Simulation summary

[r2SCAN+rVV10] YSn3Se6 (space group P21/m): nearest-neighbour Sn–Se distance = 2.65 Å, nearest-neighbour Y–Se distance = 2.93 Å
[r2SCAN+U] MnVSb2O8 (space group Cmmm): nearest-neighbour Mn–O distance = 1.96 Å, nearest-neighbour Sb–O distance = 1.97 Å, nearest-neighbour V–O distance = 2.00 Å
[DFT-r2SCAN] RaAg2O4 (space group I4_1/a): nearest-neighbour Ag–O distance = 2.00 Å, nearest-neighbour Ra–O distance = 2.78 Å
[r2SCAN+rVV10] SrCaCe2As4 (space group P2/m): nearest-neighbour Ce–As distance = 2.91 Å, nearest-neighbour Ca–As distance = 3.09 Å, nearest-neighbour Sr–As distance = 3.12 Å
[DFT-r2SCAN] Nb3NiAl3Ge2 (space group P-62m): nearest-neighbour Ni–Al distance = 2.41 Å, nearest-neighbour Al–Ge distance = 2.57 Å, nearest-neighbour Nb–Ni distance = 2.66 Å
[DFT-r2SCAN] CmCr2B6 (space group Immm): distance between nearest boron atoms = 1.75 Å, nearest-neighbour Cr–B distance = 2.11 Å, Cm–B nearest-neighbor distance = 2.80 Å
[DFT-r2SCAN] SrBiO3 (space group R3): nearest-neighbour Bi–O distance = 2.13 Å, nearest-neighbour Sr–O distance = 2.40 Å
[DFT-r2SCAN] EuThV2O8 (space group I-4m2): nearest-neighbour V–O distance = 1.72 Å, nearest-neighbour Th–O distance = 2.38 Å, nearest-neighbour Eu–O distance = 2.43 Å
[r2SCAN+rVV10] C14H14CoO7 (space group C2/c): nearest-neighbour H–O distance = 0.99 Å, nearest-neighbour H–C distance = 1.08 Å, nearest-neighbour C–O distance = 1.27 Å, distance between nearest carbon atoms = 1.38 Å, nearest-neighbour Co–O distance = 1.99 Å
[r2SCAN+rVV10] C26H36N4O8Zn (space group P-1): nearest-neighbour Zn–O distance = 2.10 Å
[DFT-r2SCAN] Ag3AuSn6 (space group P21/c): nearest-neighbour Ag–Sn distance = 2.79 Å, nearest-neighbour Au–Sn distance = 2.80 Å
[r2SCAN+rVV10] Pb3GeBr8 (space group R-3m): nearest-neighbour Ge–Br distance = 2.87 Å, nearest-neighbour Pb–Br distance = 3.03 Å
[DFT-r2SCAN] Hf2ZnGa (space group P4/mmm): nearest-neighbour Hf–Ga distance = 2.89 Å, nearest-neighbour Hf–Zn distance = 2.89 Å
[DFT-r2SCAN] MgZnGeO4 (space group P4122): nearest-neighbour Ge–O distance = 1.78 Å, nearest-neighbour Mg–O distance = 2.06 Å, nearest-neighbour Zn–O distance = 2.09 Å
[DFT-r2SCAN] Sr2Ag3Sn4Ge (space group P-4m2): nearest-neighbour Ag–Sn distance = 2.69 Å, nearest-neighbour Sn–Ge distance = 2.81 Å, nearest-neighbour Sr–Ag distance = 3.57 Å
[r2SCAN+rVV10] KGeVSe3 (space group P21/m): nearest-neighbour Ge–Se distance = 2.42 Å, nearest-neighbour V–Se distance = 2.44 Å, nearest-neighbour K–Se distance = 3.28 Å
[r2SCAN+rVV10] ordered GeTe0.25Se0.75 (space group Pmn2_1): nearest-neighbour Ge–Se distance = 2.57 Å, nearest-neighbour Ge–Te distance = 2.79 Å
[r2SCAN+U] SrLaMnSbO6 (space group Pc): nearest-neighbour Sb–O distance = 1.99 Å, nearest-neighbour Mn–O distance = 2.16 Å, nearest-neighbour La–O distance = 2.42 Å, nearest-neighbour Sr–O distance = 2.49 Å
[DFT-r2SCAN] Ba6Ag3Zn (space group P21/m): distance between nearest silver atoms = 2.84 Å, nearest-neighbour Ag–Zn distance = 3.06 Å, nearest-neighbour Ba–Ag distance = 3.37 Å
[r2SCAN+rVV10] K2USe3 (space group C2/m): nearest-neighbour U–Se distance = 2.86 Å, nearest-neighbour K–Se distance = 3.14 Å
[r2SCAN+U] Sr3BiFe2O9 (space group P-3m1): nearest-neighbour Fe–O distance = 1.95 Å, nearest-neighbour Bi–O distance = 2.07 Å, nearest-neighbour Sr–O distance = 2.73 Å
[DFT-r2SCAN] Au2Zn3Al (space group Cmcm): distance between nearest zinc atoms = 2.44 Å, nearest-neighbour Au–Zn distance = 2.58 Å, nearest-neighbour Zn–Al distance = 2.68 Å
[DFT-r2SCAN] Fe3Rh13 (space group Amm2): nearest-neighbour Fe–Rh distance = 2.63 Å
[r2SCAN+rVV10] Sr5SnTe6 (space group C2/m): nearest-neighbour Sn–Te distance = 3.25 Å, nearest-neighbour Sr–Te distance = 3.31 Å